Simulation summary

A Si-site vacancy in paracelsian-type Ga2SrSi2O8 (crystallographic site 4e, x/a = 0.45, y/b = 0.7, z/c = 0.06) was studied in HSE06 (remark: further charges may be stable), where its ε(-3/-2) − Ev equals 4.22 eV, its Ec − ε(-3/-2) equals 1.75 eV, its ε(-4/-3) − Ev equals 4.29 eV and its Ec − ε(-4/-3) equals 1.68 eV.
FeMg2H6 (space group No. 225) was studied in r2SCAN, where its fixed-lattice dE_CBM/dT at 300 K equals -0.12 meV/K, its zero-point shift ΔE_CBM excluding lattice expansion equals -132 meV and its electron–phonon renormalisation of the conduction band minimum at 300 K with fixed lattice parameters equals -150 meV.
Fe2NiSi (space group P4/mmm) was studied in r2SCAN, where its local magnetic moment on Fe equals 2.59 Bohr magnetons, its local magnetic moment on Ni equals 0.28 Bohr magnetons and its local magnetic moment on Si equals -0.12 Bohr magnetons.
Within r2SCAN, YbBPO5 (space group No. 154) is found to have a theoretical SOC-corrected minimum direct gap of 0.23 eV.
Pt2LaB (space group No. 180) was studied in r2SCAN with spin–orbit coupling (remark: The undoped crystal's own electrons and holes change the coefficient by 10 μV/K or more up to 10²¹ per cm³ at 300 K, up to 10²¹ at 600 K and up to 10²¹ at 900 K, and the second set's often at heavier doping and lower temperature too. Those values, of which some even have their sign reversed, hang on the overlap, and on giving electrons and holes the same relaxation time. r2SCAN can close a real gap. HSE06 gives these bands no gap), where its intrinsic charge-carrier density (ni, 300 K) equals 1.4e+21 cm^-3, its intrinsic charge-carrier density (ni, 600 K) equals 1.5e+21 cm^-3 and its intrinsic charge-carrier density (ni, 900 K) equals 1.6e+21 cm^-3.
Within r2SCAN, Ag2HgF4 (space group Imma) is found to have an electron effective mass along the c axis of 0.39 mₑ, a me*[010] of 0.46 mₑ and an effective electron mass in the a direction of 0.51 mₑ.
Cs2Al2O(OH)6 (space group Aea2) was studied in HSE06, where its theoretical smallest direct gap equals 6.37 eV and its theoretical SOC-corrected band gap equals 6.37 eV.
MoTi2P2 (space group No. 127) was studied in r2SCAN, where its first-neighbor distance r(Mo–P) equals 2.47 angstrom and its first-neighbor distance r(Ti–P) equals 2.50 angstrom.
Within PET-OMat-S (machine-learned potential), Cu2AgAu2Pd2 (space group No. 12) is found to have a lowest zone-center optical phonon frequency (negative if imaginary) of 69.17 1/cm.
Within r2SCAN+rVV10, HfO2(110) (Pca2_1) deposited on KHoS2(10-14) (R-3m) is found to have an interfacial work of separation of 1.17 J m⁻², a shortest film–substrate distance of 2.10 angstrom and an interface dipole (ID) of -0.46 eV.
Within r2SCAN, Ca2Ni4SiP3 (space group P4mm) is found to have a zz component of the Si electric-field-gradient tensor in its principal axis system of 2.67 ×10²¹ V/m² and an asymmetry parameter η of the Si EFG tensor of 0.00.
Cu4MnTe4 (space group C2/m) was studied in r2SCAN (remark: the magnetic order is undecided), where its largest local moment equals 4.33 Bohr magnetons, its saturation magnetic polarisation Js equals 0.24 T, its modulus of the electron spin polarization P(EF) equals 23 % and its energy by which FM order is favored over the best competing order equals 5 meV per magnetic atom.